Simulation summary

Compound  Symmetry  Theory  Elastic constant C44 [GPa]  Elastic constant C55 [GPa]  Elastic constant C66 [GPa]  Elastic constant C15 [GPa]  Elastic constant C25 [GPa]  Elastic constant C35 [GPa]
monoclinic Ca-Rh-Bi compound Ca₃Rh₂Bi₄  C2/m  r2SCAN+rVV10  10.7  12.9  31.7  2.5  5.8  -5.5